Computed values

- Cd3S2Se (R3m): HSE06 cell volume per atom 27 Å³/atom
- CoAl2Br8 (C2/m): r²SCAN+U+rVV10 distance to the convex hull 8 meV atom⁻¹, crystal density 3.80 g/cm3
- Sc4MgC2Te (P-6m2): r²SCAN lightness (L*) 69, CIE a* -4, b* 4, chroma C* 6
- K3InO3 (P-1): r²SCAN shifted to the HSE06 gap refractive index at 589 nm for light polarized at 51° to a 1.69, refractive index at 589 nm for light polarized at 39° to a 1.76, real part of the refractive index at 589 nm with the electric field 21° off the b axis 1.79
- Hf4AlC2 (Cmcm): r²SCAN modulus of rigidity (G) 115 GPa, elastic modulus (E) 280 GPa, Poisson ratio (ν) 0.22, crystal density 11.4 g/cm3, bulk modulus 168 GPa, A^U 0.30
- Al3O3N (R-3m), N vacancy: DD-RSH-CAM (remark: further charges may be stable) (−/0) defect level above the top of the valence band 6.74 eV, (−/0) defect level below the bottom of the conduction band 0.57 eV, (3−/−) defect level above the top of the valence band 6.99 eV, (3−/−) defect level below the bottom of the conduction band 0.32 eV
- BaTcF6 (R-3): r²SCAN magnetic polarization J 0.30 T
- LaAc4N5 (I4): r²SCAN shifted to the HSE06 gap refractive index at 589 nm (E ⊥ c) 2.87, refractive index at 589 nm for light polarized along c 2.81